First-principles data

rhombohedral Hf2Ta3Pt [R-3m, rhombohedral] / r²SCAN / volume of the unit cell (hexagonal axes, 18 atoms): 343.8 Å³
FePt3Ni2 [Pmmm] / PBE / cell volume V: 163.3 Å³ / number of formula units Z: 2
orthorhombic Al4P2AsSb [Pmm2, orthorhombic] / LDA / cell volume V: 180.1 Å³ / number of formula units Z: 1
Heusler Co2FeGa / AM05 / conventional cell volume: 178.4 Å³ / number of formula units Z: 4
orthorhombic ZrBiSe [Immm, orthorhombic] / r²SCAN+SOC / unit cell volume (12 atoms): 300.4 Å³
hexagonal Mo2Si [P-62m, hexagonal] / PBEsol / conventional cell volume (9 atoms): 129.2 Å³
trigonal AlBP2 [P3m1, trigonal] / PET-MAD-S 1.6 (machine-learned potential) / unit-cell volume: 63.78 Å³ / number of atoms in the cell: 4
monoclinic TaSeS [Cm, monoclinic] / r²SCAN / unit cell volume (12 atoms): 264.5 Å³